Computed values

Q: What does DFT-LDA give for hexagonal Ti<sub>2</sub>AlN (P6<sub>3</sub>/mmc, #194)?
A: The unit-cell volume is 100.2 Å³, the number of atoms in the cell is 8 and the volume per atom is 12.53 Å³.

Q: What does GGA-PBE give for orthorhombic Ba<sub>3</sub>MnAg<sub>10</sub> (Immm, #71)?
A: The unit cell volume is 699.4 Å³ and the number of formula units Z is 2.

Task: estimate the r²SCAN+rVV10 result for In5Se (C2/m).
Answer: unit cell volume (Z = 2) 322.1 Å³

Q: What does HSEsol give for monoclinic BaCu<sub>2</sub>ThTe<sub>4</sub> (C2/m, #12)?
A: The unit cell volume is 527.2 Å³ and the number of formula units Z is 2.